First-principles data

formula & symmetry & method & remark & result \\
\hline
Ta₂Cu₃ & #139 & OFR2 & - & unit cell volume (Z = 2) 139.7 Å³ \\
MoCo₄Pt & #216 & DFT-r2SCAN & doubtful & unit cell volume (24 atoms) 294.4 Å³ \\
sodium indate & #166 & DFT (LDA) & - & unit cell volume (hexagonal axes, Z = 3) 143.5 Å³ \\
Ba3Cu2O5 & Immm & DFT-PBEsol & - & unit cell volume 316.1 Å³; number of atoms in the cell 20 \\
Tl₃IBr₂ & #164 & r2SCAN+rVV10 & - & unit cell volume 227.0 Å³; number of formula units Z 1 \\
AgCuGa₂Se₄ & #121 & PET-OMAD-S (machine-learned potential) & - & unit cell volume 366.2 Å³; number of atoms in the cell 16 \\
Y₄Ge & #164 & DFT-r2SCAN & - & unit cell volume 155.4 Å³; number of atoms in the cell 5; volume per atom 31.08 Å³ \\
Ag₄Si₂TeSe₅ & #8 & DFT-PBEsol & - & unit cell volume 597.5 Å³; number of formula units Z 2 \\
HfZr₃Au₈ & #71 & r2SCAN+SOC & - & unit cell volume (24 atoms) 444.7 Å³ \\
GeSi₁₅ & #38 & DFT-PBEsol & - & unit cell volume 649.2 Å³; number of formula units Z 2 \\
CaSbNO₂ & #140 & DFT-PBEsol & - & unit cell volume 243.7 Å³; number of formula units Z 4; volume per atom 12.19 Å³ \\
Nd2CuO4 & Cmce & DFT-r2SCAN & - & unit cell volume (28 atoms) 366.2 Å³ \\